* Na3Tl2CoO4 [Pmn21, orthorhombic]: r2SCAN meta-GGA (remark: another spin order may be lower) magnetic moment per formula unit 4.0 μB
* CsCrF3 [P3121, trigonal]: r2SCAN meta-GGA total magnetic moment 4.0 μB per formula unit
* MgHgSiS4 [I-4, tetragonal]: r2SCAN+rVV10 total spin moment per formula unit 0.00 μB
* NaYUS4 [Imma, orthorhombic]: r2SCAN+rVV10 net moment m per formula unit 0.00 μB
* NaCuAs [P63/mmc, hexagonal]: DFT (PBE) net moment m per formula unit 0.00 μB
* Sc3NbPd12 [Im-3m]: r2SCAN meta-GGA magnetic moment 0.00 μB per formula unit
* Sr2LaSiCl3 [P4/mmm, tetragonal]: r2SCAN meta-GGA total magnetic moment 0.00 μB per formula unit
* Cd2ZnTe3 [Cc, monoclinic]: r2SCAN+rVV10 magnetic moment 0.00 μB per formula unit
* Na2SrCdSb2 [Pmc21, orthorhombic]: r2SCAN meta-GGA total spin moment 0.00 μB per formula unit
* VMoO5 [P4/n]: r2SCAN+U+rVV10 total moment μ_tot 0.00 μB per formula unit
* VSnPtS6 [Cm]: r2SCAN+D3(BJ) (remark: another spin order may be lower) magnetic moment per formula unit 1.03 μB
* SmNi2Sb2 [P4/nmm, tetragonal]: r2SCAN+rVV10 (remark: 4f moments left out) magnetic moment 0.00 μB/formula unit